| Crystal | Symmetry | Method | Electronic DOS at the Fermi energy [per eV per atom] |
|---|---|---|---|
| orthorhombic ZnNiMg14 | Amm2 | r²SCAN | 0.32 |